* In2NbO8V (P2, No. 3), on the lattice of In2TaNbO8: GGA-PBEsol nearest-neighbor distance averaged over all atoms 1.911 Å, mean bond length between the V site and its 6 nearest neighbours 1.925 Å
* NbV5(10-10) (P-3m1, No. 164), 3.7 Å film: r2SCAN meta-GGA nearest-neighbor distance averaged over all atoms 2.337 Å, extent of the slab's atomic coordinates along the surface normal 2.207 Å, minimum distance between any two atoms 2.216 Å